## 87R-silicon carbide, under biaxial strain of +1.2% in the (11-20) plane
PET-OMat-S+D3(BJ) (machine-learned potential) results
E_strained − E_unstrained: 4.937 meV atom⁻¹
mean biaxial stress (tension positive): 6.365 GPa